1. Ti3Ru2Ir (space group P4/mmm, #123): DFT (PBEsol) near-Fermi-level density of states (DOS, window half-width ≈ 0.4 eV) 0.768 states/eV per atom
2. Ni5AuSn6 (space group R-3, #148), (0001) plane strained biaxially by -1.5%: r2SCAN meta-GGA near-Fermi-level density of states (DOS, window half-width ≈ 0.4 eV) 0.453 states/eV per atom, strain energy per atom 4.674 meV per atom, mean biaxial stress (tension positive) -2.796 GPa
3. FeRhNi2 (space group P4/mmm): r2SCAN meta-GGA near-Fermi-level density of states (DOS, window half-width ≈ 0.4 eV) 0.611 states/eV per atom, spin polarization near EF -31.66 %, largest local magnetic moment (spin contribution) 3.280 Bohr magnetons
4. Ta5Mo4 (space group P-3m1, #164), substitutional Hf on the Ta site (HfTa) (site 3 of 3), sublattice concentration 1/20: optB88-vdW near-Fermi-level density of states (DOS, window half-width ≈ 0.4 eV) 0.827 states/eV per atom
5. WMnFe4 (space group F-43m, #216): TM near-Fermi-level density of states (DOS, window half-width ≈ 0.4 eV) 0.915 states/eV per atom, spin polarization near EF -20.09 %, largest local magnetic moment (spin contribution) 3.344 Bohr magnetons
6. YIr2GaSi (space group P4/nmm, #129), substitutional Sc on the Y site (ScY), sublattice concentration 1/8: HSE06 hybrid DFT near-Fermi-level density of states (DOS, window half-width ≈ 0.4 eV) 0.299 states/eV per atom
7. Mg2Nb16C9 (space group C2/m, #12), near pair: r2SCAN meta-GGA near-Fermi-level density of states (DOS, window half-width ≈ 0.4 eV) 0.487 states/eV per atom
8. Ta8VN9 (space group R3m, #160), pair in the far arrangement: DFT (PBEsol) near-Fermi-level density of states (DOS, window half-width ≈ 0.4 eV) 0.079 states/eV per atom
9. Ni5Ag3In4 (space group P3m1, #156): r2SCAN meta-GGA near-Fermi-level density of states (DOS, window half-width ≈ 0.4 eV) 0.582 states/eV per atom
10. YZr2Pd9 (space group P4/mmm, #123), neutral Pd vacancy (VPd) (site 2 of 4), 24-atom supercell: DFT (PBEsol) near-Fermi-level density of states (DOS, window half-width ≈ 0.4 eV) 0.146 states/eV per atom
11. TaCr2 (space group Fd-3m), Bi substituting for Cr, 1 in 16: DFT (PBEsol) near-Fermi-level density of states (DOS, window half-width ≈ 0.4 eV) 0.952 states/eV per atom
12. Ti2TaSn (space group P42/mmc, #131), neutral Ta antisite on the Sn site (TaSn), 32-atom supercell: HISS near-Fermi-level density of states (DOS, window half-width ≈ 0.4 eV) 0.853 states/eV per atom